DFT results

When La3Ru2Pd (P4/mmm) is calculated with DFT-r2SCAN, the V$_{zz}$(Ru) is 1.36 ×10²¹ V/m², the η of the EFG at Ru is 0.00, the size of the Ru NMR quadrupolar coupling C$_{Q}$ is 15.1 MHz, the highest pure quadrupole resonance frequency of ruthenium is 4.52 MHz, the V$_{zz}$(Pd) is 0.34 ×10²¹ V/m² and the η of the EFG at Pd is 0.00.

We ran DFT-r2SCAN on Zr$_{5}$GeSb$_{3}$ (No. 193) and found that its V$_{zz}$(Ge) is 10.8 ×10²¹ V/m², its η of the EFG at Ge is 0.00, its size of the Ge NMR quadrupolar coupling C$_{Q}$ is 51.3 MHz, its highest pure quadrupole resonance frequency of germanium is 8.54 MHz, its V$_{zz}$(Sb) is 7.20 ×10²¹ V/m² and its η of the EFG at Sb is 0.67.

When W$_{3}$AlO$_{8}$ (No. 2) is calculated with r²SCAN+U, the V$_{zz}$(Al) is 0.59 ×10²¹ V/m², the η of the EFG at Al is 0.28, the size of the Al NMR quadrupolar coupling C$_{Q}$ is 2.10 MHz and the highest pure quadrupole resonance frequency of aluminum is 0.621 MHz.

When RuNiYGe$_{2}$ (No. 119) is calculated with DFT-r2SCAN, the V$_{zz}$(Y) is -3.12 ×10²¹ V/m², the η of the EFG at Y is 0.00, the V$_{zz}$(Ni) is -1.36 ×10²¹ V/m², the η of the EFG at Ni is 0.00, the size of the Ni NMR quadrupolar coupling C$_{Q}$ is 5.32 MHz and the highest pure quadrupole resonance frequency of nickel is 2.66 MHz.

We ran DFT-r2SCAN on Sc$_{3}$CSb (No. 63) and found that its V$_{zz}$(C) is -0.37 ×10²¹ V/m², its η of the EFG at C is 0.96, its V$_{zz}$(Sb) is 14.0 ×10²¹ V/m², its η of the EFG at Sb is 0.49, its size of the Sb NMR quadrupolar coupling C$_{Q}$ is 184 MHz and its highest pure quadrupole resonance frequency of antimony is 52.9 MHz.

We ran DFT-r2SCAN on LaIr2Si2N (I4/mmm) and found that its V$_{zz}$(N) is -0.57 ×10²¹ V/m², its η of the EFG at N is 0.00, its size of the N NMR quadrupolar coupling C$_{Q}$ is 0.282 MHz and its highest pure quadrupole resonance frequency of nitrogen is 0.211 MHz.

When Ti$_{2}$K$_{2}$S$_{5}$ (No. 15) is calculated with DFT-r2SCAN, the V$_{zz}$(K) is 1.35 ×10²¹ V/m², the η of the EFG at K is 0.67, the size of the K NMR quadrupolar coupling C$_{Q}$ is 1.96 MHz, the highest pure quadrupole resonance frequency of potassium is 1.05 MHz, the V$_{zz}$(Ti) is 2.17 ×10²¹ V/m² and the η of the EFG at Ti is 0.25.

When CrZnO$_{3}$ (No. 15) is calculated with r²SCAN+U, the V$_{zz}$(Zn) is -1.88 ×10²¹ V/m², the η of the EFG at Zn is 0.20, the size of the Zn NMR quadrupolar coupling C$_{Q}$ is 5.54 MHz and the highest pure quadrupole resonance frequency of zinc is 1.65 MHz.

We ran DFT-r2SCAN on Ce$_{2}$CN$_{4}$ (No. 164) and found that its V$_{zz}$(Ce) is 8.64 ×10²¹ V/m², its η of the EFG at Ce is 0.00, its V$_{zz}$(C) is -3.93 ×10²¹ V/m² and its η of the EFG at C is 0.00.

We ran DFT-r2SCAN on La8Si5Sb (I-4) and found that its V$_{zz}$(Sb) is 6.17 ×10²¹ V/m², its η of the EFG at Sb is 0.00, its size of the Sb NMR quadrupolar coupling C$_{Q}$ is 81.0 MHz and its highest pure quadrupole resonance frequency of antimony is 24.3 MHz.

We ran DFT-r2SCAN on SnFeYLa$_{2}$ (No. 123) and found that its V$_{zz}$(Fe) is -7.21 ×10²¹ V/m², its η of the EFG at Fe is 0.00, its V$_{zz}$(Sn) is 0.42 ×10²¹ V/m² and its η of the EFG at Sn is 0.00.

When RhFeYGe$_{2}$ (No. 119) is calculated with DFT-r2SCAN, the V$_{zz}$(Ge) is 5.97 ×10²¹ V/m², the η of the EFG at Ge is 0.44, the size of the Ge NMR quadrupolar coupling C$_{Q}$ is 28.3 MHz and the highest pure quadrupole resonance frequency of germanium is 4.64 MHz.

We ran DFT-r2SCAN on Ir$_{6}$Sr$_{4}$O$_{19}$ (No. 197) and found that its V$_{zz}$(Sr) is -2.04 ×10²¹ V/m², its η of the EFG at Sr is 0.00, its size of the Sr NMR quadrupolar coupling C$_{Q}$ is 15.1 MHz and its highest pure quadrupole resonance frequency of strontium is 2.51 MHz.

We ran DFT-r2SCAN on Rh$_{5}$LaSrAs$_{2}$ (No. 123) and found that its V$_{zz}$(Sr) is -7.29 ×10²¹ V/m², its η of the EFG at Sr is 0.00, its size of the Sr NMR quadrupolar coupling C$_{Q}$ is 53.8 MHz, its highest pure quadrupole resonance frequency of strontium is 8.96 MHz, its V$_{zz}$(La) is -5.41 ×10²¹ V/m² and its η of the EFG at La is 0.00.

When Ga$_{2}$Mn$_{3}$Lu$_{3}$Si (No. 189) is calculated with DFT-r2SCAN, the V$_{zz}$(Si) is -1.34 ×10²¹ V/m² and the η of the EFG at Si is 0.18.

We ran r²SCAN+rVV10 on BaK$_{4}$P$_{2}$S$_{8}$ (No. 72) and found that its V$_{zz}$(Ba) is 1.59 ×10²¹ V/m², its η of the EFG at Ba is 0.34, its size of the Ba NMR quadrupolar coupling C$_{Q}$ is 9.06 MHz, its highest pure quadrupole resonance frequency of barium is 4.61 MHz, its V$_{zz}$(P) is 1.35 ×10²¹ V/m² and its η of the EFG at P is 0.76.

When Cs2PaI5F (I4mm) is calculated with r²SCAN+rVV10, the V$_{zz}$(Cs) is 2.14 ×10²¹ V/m², the η of the EFG at Cs is 0.18, the size of the Cs NMR quadrupolar coupling C$_{Q}$ is 0.177 MHz, the highest pure quadrupole resonance frequency of cesium is 0.038 MHz, the V$_{zz}$(F) is 0.32 ×10²¹ V/m² and the η of the EFG at F is 0.00.

We ran r²SCAN+U on Li2SrNpF8 (C2) and found that its V$_{zz}$(Sr) is -3.64 ×10²¹ V/m², its η of the EFG at Sr is 0.25, its size of the Sr NMR quadrupolar coupling C$_{Q}$ is 26.9 MHz and its highest pure quadrupole resonance frequency of strontium is 4.46 MHz.

We ran DFT-r2SCAN on potassium lutetium sulfide (KLuS$_{2}$) (No. 166) and found that its V$_{zz}$(K) is -2.19 ×10²¹ V/m², its η of the EFG at K is 0.00, its size of the K NMR quadrupolar coupling C$_{Q}$ is 3.20 MHz, its highest pure quadrupole resonance frequency of potassium is 1.60 MHz, its V$_{zz}$(Lu) is 4.04 ×10²¹ V/m² and its η of the EFG at Lu is 0.00.

When TaMnSr$_{2}$O$_{6}$ (No. 139) is calculated with r²SCAN+U, the V$_{zz}$(Sr) is 1.20 ×10²¹ V/m², the η of the EFG at Sr is 0.00, the size of the Sr NMR quadrupolar coupling C$_{Q}$ is 8.86 MHz, the highest pure quadrupole resonance frequency of strontium is 1.48 MHz, the V$_{zz}$(Mn) is -4.40 ×10²¹ V/m² and the η of the EFG at Mn is 0.00.

We ran DFT-r2SCAN on Pd$_{4}$VTa (No. 47) and found that its V$_{zz}$(Ta) is -6.97 ×10²¹ V/m², its η of the EFG at Ta is 0.25, its size of the Ta NMR quadrupolar coupling C$_{Q}$ is 534 MHz, its highest pure quadrupole resonance frequency of tantalum is 114 MHz, its V$_{zz}$(V) is 2.20 ×10²¹ V/m² and its η of the EFG at V is 0.73.

We ran DFT-r2SCAN on ZnPd$_{3}$Sr$_{3}$ (No. 12) and found that its V$_{zz}$(Zn) is 2.59 ×10²¹ V/m², its η of the EFG at Zn is 0.10, its size of the Zn NMR quadrupolar coupling C$_{Q}$ is 7.63 MHz and its highest pure quadrupole resonance frequency of zinc is 2.28 MHz.

When La3Pd2Al9 (Immm) is calculated with DFT-r2SCAN, the V$_{zz}$(Pd) is 2.28 ×10²¹ V/m², the η of the EFG at Pd is 0.82, the size of the Pd NMR quadrupolar coupling C$_{Q}$ is 36.4 MHz and the highest pure quadrupole resonance frequency of palladium is 9.90 MHz.

When LaCa$_{2}$SbO$_{6}$ (No. 14) is calculated with DFT-r2SCAN, the V$_{zz}$(Ca) is -3.29 ×10²¹ V/m², the η of the EFG at Ca is 0.70, the size of the Ca NMR quadrupolar coupling C$_{Q}$ is 3.24 MHz, the highest pure quadrupole resonance frequency of calcium is 0.659 MHz, the V$_{zz}$(La) is -14.3 ×10²¹ V/m² and the η of the EFG at La is 0.80.